SrAs<sub>2</sub>O<sub>6</sub> in P-31m by r2SCAN+rVV10 → ω<sub>max</sub>(Γ) without LO-TO splitting 761 1/cm, Raman shift of the strongest line from 700 to 1400 cm⁻¹ 750 1/cm, dS/dΩ of the strongest Raman line within 700–1400 cm⁻¹ 208.2 10⁻⁹ per cm and steradian, total Raman scattering efficiency in the 700–1400 cm⁻¹ range (excluding LO modes) 218.4 10⁻⁹ per cm and steradian, integrated intensity of the strongest Raman peak between 700 and 1400 cm⁻¹ relative to the whole spectrum 81 %
Rb<sub>2</sub>PdF<sub>6</sub> in Fm-3m by r2SCAN meta-GGA → ω<sub>max</sub>(Γ) without LO-TO splitting 596 1/cm, frequency ω of the phonon with the highest infrared intensity 596 1/cm, fraction of the total IR intensity in the strongest line 77 %, IR intensity of the strongest mode 789 km/mol per formula unit, volume-normalized sum of all IR mode intensities 6.60 km/mol per Å³
La<sub>2</sub>Zn<sub>6</sub>Ge<sub>3</sub> in P-62m by r2SCAN meta-GGA → ω<sub>max</sub>(Γ) without LO-TO splitting 243 1/cm, min. optical phonon freq. 63 1/cm, in-phase vibration frequency of La and its periodic replicas 113 1/cm
stannous chlorofluoride (SnClF) in Pnma by r2SCAN+rVV10 → ω<sub>max</sub>(Γ) without LO-TO splitting 359 1/cm, Raman shift of the strongest line from 120 to 400 cm⁻¹ 224 1/cm, dS/dΩ of the strongest Raman line within 120–400 cm⁻¹ 629.5 10⁻⁹ per cm and steradian, total Raman scattering efficiency in the 120–400 cm⁻¹ range (excluding LO modes) 1053.3 10⁻⁹ per cm and steradian, integrated intensity of the strongest Raman peak between 120 and 400 cm⁻¹ relative to the whole spectrum 44 %
behierite (tantalum orthoborate) by r2SCAN meta-GGA → ω<sub>max</sub>(Γ) without LO-TO splitting 1004 1/cm, Raman shift of the strongest line from 120 to 400 cm⁻¹ 204 1/cm, dS/dΩ of the strongest Raman line within 120–400 cm⁻¹ 24.5 10⁻⁹ per cm and steradian, total Raman scattering efficiency in the 120–400 cm⁻¹ range (excluding LO modes) 62.9 10⁻⁹ per cm and steradian, integrated intensity of the strongest Raman peak between 120 and 400 cm⁻¹ relative to the whole spectrum 4 %
NaIO<sub>2</sub>F<sub>2</sub> in Cmcm by r2SCAN+rVV10 → ω<sub>max</sub>(Γ) without LO-TO splitting 864 1/cm, Raman shift of the strongest line from 120 to 400 cm⁻¹ 127 1/cm, dS/dΩ of the strongest Raman line within 120–400 cm⁻¹ 81.8 10⁻⁹ per cm and steradian, total Raman scattering efficiency in the 120–400 cm⁻¹ range (excluding LO modes) 153.5 10⁻⁹ per cm and steradian, integrated intensity of the strongest Raman peak between 120 and 400 cm⁻¹ relative to the whole spectrum 9 %
gamma-tin difluoride by r2SCAN+rVV10 → ω<sub>max</sub>(Γ) without LO-TO splitting 448 1/cm, Raman shift of the strongest line from 120 to 400 cm⁻¹ 368 1/cm, dS/dΩ of the strongest Raman line within 120–400 cm⁻¹ 104.5 10⁻⁹ per cm and steradian, total Raman scattering efficiency in the 120–400 cm⁻¹ range (excluding LO modes) 155.8 10⁻⁹ per cm and steradian, integrated intensity of the strongest Raman peak between 120 and 400 cm⁻¹ relative to the whole spectrum 27 %
LiSrH<sub>2</sub>F in P-3m1 by r2SCAN meta-GGA → ω<sub>max</sub>(Γ) without LO-TO splitting 1248 1/cm, frequency ω of the phonon with the highest infrared intensity 607 1/cm, fraction of the total IR intensity in the strongest line 48 %, IR intensity of the strongest mode 2975 km/mol per formula unit, volume-normalized sum of all IR mode intensities 112.53 km/mol per Å³
neodymium hexaboride (NdB<sub>6</sub>) in Pm-3m by r2SCAN meta-GGA → ω<sub>max</sub>(Γ) without LO-TO splitting 1292 1/cm, min. optical phonon freq. 158 1/cm, root-mean-square vibrational frequency 689 1/cm [experiment: highest zone-centre phonon 1274 cm⁻¹ (A1g mode, Raman)]
NiMnF<sub>6</sub> in R-3 by r2SCAN+U → ω<sub>max</sub>(Γ) without LO-TO splitting 616 1/cm
LaScZn<sub>2</sub> in P4/mmm by r2SCAN meta-GGA → ω<sub>max</sub>(Γ) without LO-TO splitting 195 1/cm, min. optical phonon freq. 88 1/cm, in-phase vibration frequency of La and its periodic replicas 75 1/cm
Li<sub>2</sub>Ti<sub>3</sub>ReSi<sub>3</sub> in Amm2 by r2SCAN meta-GGA → ω<sub>max</sub>(Γ) without LO-TO splitting 546 1/cm, min. optical phonon freq. 130 1/cm, root-mean-square vibrational frequency 321 1/cm